Q: What does r²SCAN give for LaHfTa3O11 [C2]?
A: The average QTAIM atomic volume of La is 19.0 Å^3, the average QTAIM atomic volume of Hf is 9.7 Å^3, the average QTAIM atomic volume of Ta is 9.0 Å^3 and the average QTAIM atomic volume of O is 13.7 Å^3.

Task: estimate the r²SCAN result for orthorhombic Ti3FeB7 [Cmcm].
Answer: average QTAIM atomic volume of Ti 8.8 Å^3, average QTAIM atomic volume of Fe 8.7 Å^3 and average QTAIM atomic volume of B 8.4 Å^3

Q: What does r²SCAN+rVV10 give for C9H11CdClN6O [P-1]?
A: The average QTAIM atomic volume of Cd is 15.8 Å^3, the average QTAIM atomic volume of C is 9.5 Å^3, the average QTAIM atomic volume of O is 16.4 Å^3, the average QTAIM atomic volume of N is 12.6 Å^3, the average QTAIM atomic volume of H is 6.3 Å^3 and the average QTAIM atomic volume of Cl is 35.5 Å^3.

Q: What does r²SCAN+U give for orthorhombic UNp2F11 [Ibam]?
A: The average QTAIM atomic volume of U is 15.9 Å^3, the average QTAIM atomic volume of Np is 17.5 Å^3 and the average QTAIM atomic volume of F is 15.8 Å^3.

Q: What does r²SCAN give for hexagonal RbCa(CO3)F [P-62m]?
A: The average QTAIM atomic volume of Rb is 25.2 Å^3, the average QTAIM atomic volume of Ca is 11.5 Å^3, the average QTAIM atomic volume of C is 3.5 Å^3, the average QTAIM atomic volume of O is 16.1 Å^3 and the average QTAIM atomic volume of F is 17.5 Å^3.

Task: estimate the r²SCAN result for monoclinic Zr4Au2In5 [P2/m].
Answer: average QTAIM atomic volume of Zr 16.8 Å^3, average QTAIM atomic volume of Au 23.1 Å^3 and average QTAIM atomic volume of In 24.2 Å^3

Q: What does r²SCAN+U give for triclinic Sr2Cr2O7 [P-1]?
A: The average QTAIM atomic volume of Sr is 16.8 Å^3, the average QTAIM atomic volume of Cr is 7.7 Å^3 and the average QTAIM atomic volume of O is 15.6 Å^3.

Q: What does r²SCAN give for tetragonal Hf3Ni4Bi2Sb2 [I-42m]?
A: The average QTAIM atomic volume of Hf is 14.9 Å^3, the average QTAIM atomic volume of Ni is 16.6 Å^3, the average QTAIM atomic volume of Bi is 27.9 Å^3 and the average QTAIM atomic volume of Sb is 28.9 Å^3.

Task: estimate the r²SCAN result for orthorhombic SrZn6 [Pnma].
Answer: average QTAIM atomic volume of Sr 17.6 Å^3 and average QTAIM atomic volume of Zn 17.3 Å^3

Task: estimate the r²SCAN result for gamma-CuTi-type TiAg.
Answer: average QTAIM atomic volume of Ti 14.0 Å^3 and average QTAIM atomic volume of Ag 19.6 Å^3

Q: What does r²SCAN+rVV10 give for monoclinic Ba3CaPd2 [C2/m]?
A: The average QTAIM atomic volume of Ba is 42.0 Å^3, the average QTAIM atomic volume of Ca is 31.2 Å^3 and the average QTAIM atomic volume of Pd is 44.7 Å^3.

Task: estimate the r²SCAN result for tetragonal Ca2Ag4Ga3Al [P-4m2].
Answer: average QTAIM atomic volume of Ca 14.8 Å^3, average QTAIM atomic volume of Ag 25.0 Å^3, average QTAIM atomic volume of Ga 20.3 Å^3 and average QTAIM atomic volume of Al 13.8 Å^3